Computed values

Calculations on Ba2AuAs [Fm-3m] with DFT (r2SCAN) yield a cell volume (16 atoms) of 507.8 Å³.

With DFT (PBE), we obtain for HfIrSi2 [Pmn21] a cell volume (Z = 2) of 123.1 Å³ and a volume per atom of 15.39 Å³.